[r²SCAN] (010) Ag2Ca6Sr surface in C2/m, outermost layer Ca (out of Ag2Ca6Sr), subsurface SrCa5Ag2 (out of Ag2Ca6Sr) and Ag2Ca6Sr: surface energy σ = 0.7 J m⁻²
[r²SCAN] (0001) PdCaTeO6 surface in P-31c, outermost layer a half-occupied layer of Ca, subsurface 3 O: surface energy σ = 1.0 J m⁻²
[r²SCAN] Hf2Ag in I4/mmm, (107) surface: surface energy σ = 1.8 J m⁻²
[r²SCAN] (0001) glaserite-type V2HoK3O8 surface, outermost layer a half-occupied layer of K, subsurface O: surface energy σ = 0.4 J m⁻²
[r²SCAN] (170) Cr5B6 surface in Cmmm: surface energy σ = 3.0 J m⁻²
[r2SCAN+rVV10] Hg2GeTe4 in I-4, (102) surface: surface energy σ = 0.4 J m⁻²
[HSE] (110) SnTi2Ca2O8 surface in C2/m, 10.5 Å thick: surface energy σ = 0.9 J m⁻²
[r²SCAN] (110) Ru3Sc4Si surface in P4/mmm, 6.9 Å thick: surface energy σ = 1.9 J m⁻²
[r²SCAN] (011) Al2GaScO6 surface in Pna21: surface energy σ = 1.3 J m⁻²
[r²SCAN] Pt31RhS32 in Immm, (110) surface: surface energy σ = 1.1 J m⁻²
[r²SCAN] (001) Eu2CuS2O14Te2 surface in P-1, outermost layer a half-occupied layer of Cu, subsurface O: surface energy σ = 0.6 J m⁻²
[r²SCAN] LiMgAsO4 in Pnma, (101) surface, ending in half a plane of Li over 2 O: surface energy σ = 0.8 J m⁻²
[GGA-PBEsol] (100) CuAg2PS4 surface in I-4, 11.1 Å thick: surface energy σ = 0.4 J m⁻²
[r2SCAN+rVV10] (0001) SnSb2Te4 surface in R-3m: surface energy σ = 0.2 J m⁻²
[HSE] (11-20) Sn2Ir2Mg surface in P-3m1, 8.9 Å thick (remark: doubtful: it includes the strain energy of another functional's geometry): surface energy σ = 1.2 J m⁻²
[r2SCAN+rVV10] (114) PdSr4H3O3 surface in I4mm: surface energy σ = 0.8 J m⁻²
[r²SCAN] (301) Sn4In4Ca surface in I4/mmm: surface energy σ = 0.4 J m⁻²
[TM] (11-20) PtRbO6I surface in P312, 7.8 Å thick (remark: doubtful: it includes the strain energy of another functional's geometry): surface energy σ = 1.1 J m⁻²
[GGA-PBEsol] (10-10) Rh3Mn2Sb surface in P-3m1, 11.3 Å thick: surface energy σ = 1.8 J m⁻²
[r2SCAN+rVV10] (11-20) FeCrO4H2 surface in R3m: surface energy σ = 1.5 J m⁻²
[r²SCAN] MgRhIn in Fdd2, (113) surface: surface energy σ = 1.1 J m⁻²
[r²SCAN] Ni2Ge in P63/mmc, (10-10) surface, ending in NiGe over 2 Ni: surface energy σ = 1.8 J m⁻²
[r2SCAN+U] (010) double perovskite RuCoY2O6 surface, outermost layer 2 O, subsurface Y: surface energy σ = 1.6 J m⁻²
[r²SCAN] (01-18) Sc2TeSe surface in R3m: surface energy σ = 0.7 J m⁻²